DFT results

Task: estimate the r²SCAN result for VCoAlB₆ [Pbam].
Answer: unit cell volume 290.5 Å³ and number of atoms in the cell 36

Task: estimate the r²SCAN+rVV10 result for SrCaGe₂TeS₃ [Pm].
Answer: unit cell volume 205.8 Å³ and number of formula units Z 1

Task: estimate the LDA result for CoNiAl₂ [P4/mmm] (remark: doubtful).
Answer: unit cell volume 44.85 Å³ and number of formula units Z 1

Task: estimate the r²SCAN result for MgZr₅Ir₆ [Immm].
Answer: unit cell volume 414.2 Å³ and number of formula units Z 2

Task: estimate the r²SCAN result for Cr3Si [Pm-3n].
Answer: unit cell volume 91.68 Å³ and number of formula units Z 2

Q: What does r²SCAN give for La₄RuPd [C2/c]?
A: The unit cell volume (Z = 4) is 701.3 Å³.

Task: estimate the r²SCAN result for Fe₂CrSe₄ [Cm].
Answer: unit cell volume (14 atoms) 271.5 Å³

Task: estimate the HSEsol result for K₂WOCl₅ [I4mm].
Answer: unit cell volume (Z = 2) 447.5 Å³

Q: What does MS2 give for K3NaTe2O6 [P-3]?
A: The unit cell volume is 221.7 Å³, the number of atoms in the cell is 12 and the volume per atom is 18.47 Å³.

Task: estimate the PBEsol result for AgBiS₂ [R3̄m].
Answer: unit cell volume (hexagonal axes) 254.8 Å³ and number of atoms in the cell 12

Task: estimate the r²SCAN+U+rVV10 result for KMnWBr₆ [P222₁].
Answer: unit cell volume (Z = 2) 574.9 Å³

Task: estimate the SevenNet-0 (machine-learned potential) result for orthorhombic LaScO3 [Pnma].
Answer: unit cell volume (20 atoms) 271.5 Å³ and volume per atom 13.58 Å³

Task: estimate the r²SCAN+U result for BaSr₇Co₂Fe₆O₂₄ [Amm2].
Answer: unit cell volume 919.2 Å³ and number of atoms in the cell 80

Task: estimate the r²SCAN result for Sr2Pt3Ge [R-3m].
Answer: unit cell volume (hexagonal axes, 18 atoms) 359.5 Å³

Q: What does r²SCAN give for Pd₂CuBe₃ [P4/mmm]?
A: The unit cell volume is 63.90 Å³, the number of formula units Z is 1 and the volume per atom is 10.65 Å³.

Q: What does PBE give for Hf2CoIr3Si4 [C222]?
A: The unit cell volume is 301.3 Å³, the number of formula units Z is 2 and the volume per atom is 15.06 Å³.

Q: What does r²SCAN give for InAlF4 [P4/mmm]?
A: The unit cell volume is 83.76 Å³, the number of formula units Z is 1 and the volume per atom is 13.96 Å³.

Q: What does SevenNet-0 (machine-learned potential) give for LaAs₂ [P2₁/c]?
A: The unit cell volume (12 atoms) is 304.1 Å³.

Task: estimate the r²SCAN result for L12 Ti3Al [Pm-3m].
Answer: unit cell volume 66.36 Å³, number of formula units Z 1 and volume per atom 16.59 Å³

Task: estimate the PET-MAD-S 1.6 (machine-learned potential) result for Au2Cu [P-1].
Answer: unit cell volume 47.26 Å³ and number of formula units Z 1

Task: estimate the r²SCAN result for SrAu2Ge [Cmcm].
Answer: unit cell volume (Z = 4) 351.4 Å³ and volume per atom 21.96 Å³

Q: What does r²SCAN give for LiAgCr₂O₄ [P3̄m1]?
A: The unit cell volume (Z = 1) is 82.00 Å³.

Task: estimate the HSEsol result for Rb₂₄Cd₇SnI₄₀ [I4̄m2].
Answer: unit cell volume (Z = 2) 6310 Å³ and volume per atom 43.82 Å³

Task: estimate the r²SCAN+rVV10 result for C₅H₄MgN₂O₅ [P2₁].
Answer: unit cell volume 331.5 Å³, number of atoms in the cell 34 and volume per atom 9.750 Å³